Simulation summary

Within r2SCAN + SOC, CdCu2SSnTe3 (Cm) (remark: The undoped crystal's own electrons and holes change the coefficient by 10 μV/K or more up to 10¹⁸ per cm³ at 300 K, up to 10¹⁹ at 600 K and up to 10²⁰ at 900 K, and the second set's often at heavier doping and lower temperature too. Those values, of which some even have their sign reversed, hang on the gap, and on giving electrons and holes the same relaxation time. r2SCAN usually makes a gap too narrow. HSE06 gives these bands a gap of 0.62 eV) is found to have an intrinsic Seebeck coefficient along the direction of highest electrical conductivity at 300 K of -34 μV/K, an intrinsic Seebeck coefficient along the direction of highest electrical conductivity at 600 K of -48 μV/K, an intrinsic Seebeck coefficient along the direction of highest electrical conductivity at 900 K of -41 μV/K, a thermoelectric power of the undoped crystal along its second-best conducting axis at 300 K of -123 μV/K, a thermoelectric power of the undoped crystal along its second-best conducting axis at 600 K of -69 μV/K and a thermoelectric power of the undoped crystal along its second-best conducting axis at 900 K of -44 μV/K.
Within DFT (r2SCAN), Ga2Nb3 (P4/mbm) is found to have a one-dimensional r.m.s. amplitude of vibration of niobium atoms at 0 K of 0.034 Å and a one-dimensional r.m.s. amplitude of vibration of gallium atoms at 0 K of 0.036 Å.
Within r2SCAN + SOC, holes in vacancy-ordered double perovskite Br6PdRb2 (Fm-3m) (remark: The undoped crystal's own electrons and holes change the coefficient by 10 μV/K or more up to 10¹⁹ per cm³ at 600 K and up to 10²⁰ at 900 K, and the second set's often at heavier doping and lower temperature too. Those values, of which some even have their sign reversed, hang on the gap, and on giving electrons and holes the same relaxation time. r2SCAN usually makes a gap too narrow. HSE06 gives these bands a gap of 1.22 eV) is found to have a maximum power factor divided by relaxation time at 300 K of 20 ×10¹⁰ W/(m K² s), a maximum power factor divided by relaxation time at 600 K of 40 ×10¹⁰ W/(m K² s) and a maximum power factor divided by relaxation time at 900 K of 49 ×10¹⁰ W/(m K² s).
Within DFT (r2SCAN), Ba3O8PuSr3 (R-3m) is found to have a nearest-neighbour Pu–O distance of 2.25 Å, a nearest-neighbour Sr–O distance of 2.58 Å and a nearest-neighbour Ba–O distance of 2.72 Å.
Within r2SCAN+rVV10, Cl2Hg3Se2 (I213) (at 300 kelvin) is found to have a phonon frequency below which 50% of the heat is carried of 13 1/cm and a phonon frequency below which 90% of the heat is carried of 44 1/cm.
CsCdCmTe3 (Cmcm) was studied in r2SCAN+rVV10, where its nearest-neighbour Cd–Te distance equals 2.79 Å, its dNN(Cm–Te) equals 3.16 Å and its nearest-neighbour Cs–Te distance equals 3.81 Å.
Within r2SCAN+D3(BJ)-ATM, a sheet of CdPSSe2 (C2/m) (thickness 1 layer) is found to have a cleaving energy of 0.22 J/m^2.
Within DFT (r2SCAN), BO3Y (P-1) (at 300 kelvin) is found to have a phonon frequency below which 50% of the heat is carried of 77 1/cm and a phonon frequency below which 90% of the heat is carried of 207 1/cm.
In2RhY (Cmcm) (NM calculation) was studied in r2SCAN+rVV10, where its ρ_calc equals 8.19 g/cc, its E_coh equals 4.60 eV per atom and its density of states at the Fermi level equals 0.546 per eV per atom.
Within DFT (r2SCAN), the (010) perovskite LaO3Pd surface (terminated by a half-occupied layer of O, with LaO beneath) is found to have an electron work function of 5.33 eV.
In3Ti13 (Amm2) was studied in DFT (r2SCAN), where its magnetization equals 0.059 T and its spin polarization at the Fermi level equals 9 %.
Within MACE-MPA-0 (machine-learned potential), GaIn4As2Sb3 (I-4m2) (+3% uniaxial strain along [100]) is found to have an average volume per atom of 32.5 Å^3/atom.
A15 Mo3Si was studied in revPBE+D3, where its polycrystalline shear modulus G equals 151 GPa, its polycrystalline Young's modulus E equals 384 GPa, its ν_iso equals 0.269, its elastic stiffness constant C11 equals 537 GPa, its elastic stiffness constant C12 equals 148 GPa and its elastic stiffness constant C13 equals 148 GPa. In the lab, it shows a Young's modulus of 294.2 GPa (293 K) and a C11 of 505 GPa (single crystal, nanoindentation).
Within r2SCAN+U, inverse spinel Ga2NiO4 (P4122) is found to have a nearest-neighbour Ga–O distance of 1.86 Å and a nearest-neighbour Ni–O distance of 2.04 Å.
Au3Rb3Sb2 (R-3m) was studied in HSE06 + SOC, where its intrinsic charge-carrier density (ni, 900 K) equals 1.4e+16 cm^-3.
Ca2Pt3Si4Ta (P-4m2) was studied in DFT (r2SCAN), where its Fermi-level density of states g(EF) in the presence of SOC equals 0.37 per eV per atom and its binding energy per atom relative to free atoms (SOC included) equals 5.44 eV per atom.
Mo2O4Zn (Fd-3m) (at 600 kelvin) was studied in r2SCAN+U, where its median mean free path (MFP) of heat-conducting phonons equals 48 nm, its median heat-carrier speed equals 3.0 km s⁻¹ and its median relaxation time τ of the heat carriers equals 14 ps.
Within hybrid DFT (HSE06), Cu2GaAlSe2S2 (C2) is found to have a computed Eg^dir of 2.18 eV and a computed fundamental gap including spin–orbit effects of 2.17 eV.
Au5GaSc6 (Cmmm) was studied in DFT (r2SCAN), where its L* equals 68, its a* (CIELAB colour) equals 7, its CIELAB b* equals 3 and its chroma C* equals 7.
Within r2SCAN+U shifted to the HSE06 gap, BaNiO8P2 (C2/m) is found to have a long-wavelength refractive index of 2.12, a high-frequency dielectric constant ε∞ of 4.48, a refractive index at 589 nm of 2.36, an optical birefringence (λ → ∞) of 0.166, a Δn at 589 nm of 0.323 and an energy at which direct absorption first reaches 1 per micrometre of 2.58 eV.
Within vdW-DF2, AlAuSe2 (P42/m) is found to have a lowest Γ-point phonon frequency excluding acoustic modes (imaginary reported as negative) of 40.43 1/cm.
Within r2SCAN + SOC, electrons in Cu2O2S2Sr2Zn (I4/mmm) is found to have a 900 K Seebeck coefficient when doped to 1e+18 carriers per cubic centimeter of -453 μV/K, a 900 K Seebeck coefficient when doped to 1e+19 carriers per cubic centimeter of -260 μV/K and a 900 K Seebeck coefficient when doped to 1e+20 carriers per cubic centimeter of -101 μV/K.
B2O5Sn (P21/c) was studied in hybrid DFT (HSE06), where its E_f equals -2.09 eV per atom.
Within r2SCAN+rVV10, the (105) Ag3Al2InSe6 surface (I-4) (Ag-terminated, with AgSe beneath, from the bulk band edges) is found to have a surface IP of 5.84 eV.